Computed values

With r2SCAN+rVV10, we obtain for BaSn2Bi (P4/mmm, no. 123) a unit cell volume of 125.0 Å³ and a number of formula units Z of 1.
With r2SCAN+rVV10, we obtain for Cs2FeAuCl6 (I4/mmm, no. 139) a volume of the unit cell of 541.4 Å³ and a number of formula units Z of 2.